compound & space group & system & functional & remark & result \\
\hline
InAlO$_{3}$ & P6$_{3}$/mmc & Mg on the Al site (MgAl) & r²SCAN with HSE06 band edges & further charges may be stable & emission width at 300 K (electron capture at charge 0) 0.68 eV \\
silver thioarsenate & Pmn2$_{1}$ & Cl on the S site (ClS), Wyckoff 4b, (x, y, z) = (0.23, 0.66, 0.58) & r²SCAN with HSE06 band edges & - & emission width at 300 K (hole capture at charge 0) 0.35 eV \\
Be$_{2}$SnGeP$_{4}$ & I$\bar{4}$ & P-site vacancy (VP) & r²SCAN with HSE06 band edges & - & emission width at 300 K (electron capture at charge +1) 0.25 eV \\
HfGe$_{2}$O$_{6}$ & C2/c & Sb on the Ge site (SbGe) & r²SCAN with HSE06 band edges & - & emission width at 300 K (hole capture at charge -1) 0.74 eV \\